First-principles data

r²SCAN run on UAl2 (uranium dialuminide) (#227) (remark: other calculations of this phase find no net moment) finished: net moment = 2.94 μB/formula unit
r2SCAN+rVV10 run on Bi3O4Br (#123) finished: magnetic moment per formula unit = 0.00 μB
r²SCAN run on Ba16Ru3O20 (#71) (remark: the magnetic order is undecided) finished: magnetic moment = 0.00 μB/formula unit
GGA-PBE run on B2 PdMn (Pm-3m) (remark: not the ground state) finished: total spin moment = 4.49 μB per formula unit
r2SCAN+rVV10 run on NaYTe2 (R-3m) finished: total magnetic moment = 0.00 μB per formula unit
r2SCAN+U run on NaCaMnTiSi2O8F (#14) finished: total spin moment = 0.00 μB per formula unit
r²SCAN run on Sc6NiSb2 (#189) finished: net moment per formula unit = 4.31 μB
optB86b-vdW run on RbOs2O6 (Fd-3m) finished: magnetic moment per formula unit = 0.00 μB